NaGdO2 [I41/amd], at 300 K / r2SCAN / median MFP of heat-carrying phonons: 66 nm / median heat-carrier speed: 2.9 km/s / thermal-conductivity-weighted median phonon lifetime: 30 ps
Fr1 Rb1 S3 Se1 [Cm] / r2SCAN (remark: doubtful: it relaxed to a cell whose proportions differ from the given one's by over 8%) / cell volume per atom: 32.5 Å^3/atom
Pb2 Te3 [C2/c], electrons as charge carriers / HSE06 with spin–orbit coupling / S at carrier concentration 1e+18 cm⁻³ and T = 900 K: -36 uV/K / S at carrier concentration 1e+19 cm⁻³ and T = 900 K: -177 uV/K / S at carrier concentration 1e+20 cm⁻³ and T = 900 K: -219 uV/K / S at carrier concentration 1e+21 cm⁻³ and T = 900 K: -85 uV/K
I1 O1 Ti1 [Pmmn] / r²SCAN+U+rVV10 / ΔH<sub>f</sub>: -2.15 eV/atom
ZrSeS [P21/m] / r²SCAN+rVV10 / main component V<sub>zz</sub> of the EFG tensor at S: -0.41 ×10²¹ V/m² / S quadrupolar asymmetry parameter η<sub>Q</sub>: 0.58 / S quadrupolar coupling constant C<sub>Q</sub> (absolute value): 0.690 MHz / highest S NQR frequency: 0.364 MHz
TiCu2Au2 [C2/m] / r2SCAN / λ at the reflectance dip: 480 nm / R<sub>min</sub> at the reflectivity dip: 48 %
Heusler Co<sub>2</sub>MnSi [Fm-3m], T/K = 300 / r2SCAN / cubic-to-harmonic force ratio in percent at classical thermal displacements: 13 / 4ph percentage of the scattering rate of heat-carrying modes: 8 / percent of lattice heat conduction due to interband phonon tunneling: 1
Au1 Ni1 O2 [C2/c], same cell size and shape as AgNiO<sub>2</sub> / r2SCAN / average nearest-neighbor distance ⟨d<sub>NN</sub>⟩: 1.941 Å / average of the 2 shortest interatomic distances from the Au site: 2.059 Å
Br3 Cl1 Mg1 Rb2 [Immm], (100) surface plane, slab thickness = 7.5 Å / HSE12+SOC / surface IP: 6.41 eV
Ba2 C1 Cl2 N2 [C2/m] / r²SCAN+rVV10 (remark: without LO-TO splitting) / maximum zone-center phonon frequency (no LO-TO splitting): 2013 cm⁻¹
double perovskite Sr<sub>2</sub>HoRuO<sub>6</sub> / r2SCAN / centroid of the Sr-projected phonon DOS: 126 cm⁻¹ / centroid of the Ho-projected phonon DOS: 150 cm⁻¹ / centroid of the Ru-projected phonon DOS: 272 cm⁻¹ / centroid of the O-projected phonon DOS: 395 cm⁻¹
Ca1 O6 Os1 Sc1 [P-31c] / r2SCAN / magnetisation μ<sub>0M</sub>: 0.099 T / P(E<sub>F</sub>): 100 %
Mg6RhPd [I4/mmm] / r2SCAN / cell volume per atom: 18.6 Å^3/atom
Ba1 F1 O4 Ru1 [P-1], (001) surface plane, top layer 2 O, then Ru / r2SCAN / surface energy σ: 0.26 J m⁻²
Ta4RhSi [P4/mcc] / r2SCAN / main component V<sub>zz</sub> of the EFG tensor at Si: 4.04 ×10²¹ V/m² / Si quadrupolar asymmetry parameter η<sub>Q</sub>: 0.00
amorphous Al86La14 oxide / r²SCAN+rVV10 (remark: a learned potential made the glass) / mass density: 3.750 g/cm^3 / elastic modulus: 134 GPa / mean cation coordination number: 4.83 / mean bond distance: 1.944 Å / formation energy E<sub>f</sub>: -3.31 eV/atom